DFT results

Q: What does r2SCAN meta-GGA give for CoCuSr2Si2 (P-4m2)?
A: The unit cell volume is 142.9 Å³ and the number of formula units Z is 1.

Task: estimate the r2SCAN meta-GGA result for MgHfZn6 (Amm2).
Answer: unit cell volume (Z = 2) 252.0 Å³ and volume per atom 15.75 Å³

Task: estimate the r2SCAN meta-GGA result for Sn<sub>8</sub>Pd<sub>40</sub>RhY<sub>7</sub> (I4/mmm).
Answer: unit cell volume 1995 Å³ and number of formula units Z 2

Q: What does PBEsol+D3 give for In<sub>4</sub>Al<sub>2</sub>P<sub>2</sub>As<sub>3</sub>Sb (P1)?
A: The unit cell volume (Z = 1) is 314.5 Å³ and the volume per atom is 26.21 Å³.

Task: estimate the r2SCAN+SOC result for La<sub>4</sub>N<sub>2</sub>S<sub>3</sub> (C2/c).
Answer: unit cell volume 855.5 Å³, number of formula units Z 4 and volume per atom 23.76 Å³

Q: What does r2SCAN meta-GGA give for Na2RuO4 (P21/c)?
A: The unit cell volume (56 atoms) is 704.5 Å³ and the volume per atom is 12.58 Å³.

Q: What does r2SCAN+U give for FeNi<sub>11</sub>Ca<sub>4</sub>O<sub>16</sub> (P1)?
A: The unit cell volume is 326.1 Å³ and the number of formula units Z is 1.

Q: What does PET-OMat-S (machine-learned potential) give for ordered W<sub>0.25</sub>Mo<sub>0.75</sub>N (Cmm2)?
A: The unit cell volume is 163.4 Å³, the number of atoms in the cell is 16 and the volume per atom is 10.21 Å³.

Task: estimate the r2SCAN meta-GGA result for TlIn<sub>11</sub>Th<sub>2</sub>B<sub>14</sub>O<sub>42</sub> (R-3).
Answer: unit cell volume (hexagonal axes) 2386 Å³ and number of formula units Z 3

Task: estimate the DFT-LDA result for Y2MgAl (P4/mmm).
Answer: unit cell volume 94.58 Å³, number of formula units Z 1 and volume per atom 23.65 Å³

Task: estimate the r2SCAN meta-GGA result for HfTa2C2 (R-3m).
Answer: unit cell volume (hexagonal axes, Z = 3) 198.9 Å³

Q: What does PET-OMAD-S (machine-learned potential) give for CaGaGeH (P3m1)?
A: The unit cell volume (Z = 1) is 67.72 Å³ and the volume per atom is 16.93 Å³.

Task: estimate the r2SCAN meta-GGA result for Cu4Sb (I4/m).
Answer: unit cell volume (Z = 2) 137.7 Å³ and volume per atom 13.77 Å³

Task: estimate the SCAN+rVV10 result for TlPbSbBr6 (P312).
Answer: unit cell volume (9 atoms) 334.3 Å³ and volume per atom 37.14 Å³

Task: estimate the DFT (PBE) result for Ir<sub>4</sub>KO<sub>8</sub> (I4/m).
Answer: unit cell volume 324.0 Å³, number of formula units Z 2 and volume per atom 12.46 Å³

Q: What does SevenNet-l3i5 (machine-learned potential) give for VTi<sub>2</sub>WO<sub>8</sub> (C222)?
A: The unit cell volume (24 atoms) is 296.2 Å³.

Task: estimate the r2SCAN meta-GGA result for Cs<sub>2</sub>Se<sub>2</sub>S (Pmc2<sub>1</sub>).
Answer: unit cell volume (20 atoms) 749.6 Å³

Q: What does DFT-LDA give for Al<sub>3</sub>NiNb<sub>2</sub> (R-3m)?
A: The unit cell volume (hexagonal axes) is 259.0 Å³, the number of atoms in the cell is 18 and the volume per atom is 14.39 Å³.

Task: estimate the PET-OMat-S (machine-learned potential) result for GaAl3N4 (P3m1).
Answer: unit cell volume 87.26 Å³ and number of formula units Z 1

Task: estimate the DFT (PBE) result for AuMo (Pm-3m).
Answer: unit cell volume (Z = 1) 33.92 Å³

Q: What does r2SCAN meta-GGA give for Ca<sub>2</sub>H<sub>3</sub>Br (P-3m1)?
A: The unit cell volume is 89.99 Å³ and the number of formula units Z is 1.

Q: What does DFT (PBEsol) give for RbCs<sub>3</sub>Se<sub>2</sub> (P-4m2)?
A: The unit cell volume is 277.0 Å³, the number of formula units Z is 1 and the volume per atom is 46.17 Å³.

Task: estimate the PET-MAD-S 1.6 (machine-learned potential) result for BaCuSnSb (Cmcm).
Answer: unit cell volume 438.8 Å³ and number of formula units Z 4

Task: estimate the r2SCAN meta-GGA result for Al<sub>6</sub>PtMo (P4/nmm).
Answer: unit cell volume (16 atoms) 309.6 Å³